Computed values

[r²SCAN] hexagonal B6Mg2Mo (space group P6/mmm, #191): DOS(EF) = 0.13 per eV per atom
[r²SCAN] Ca2RhAs2 (space group C2/m): DOS(EF) = 0.39 per eV per atom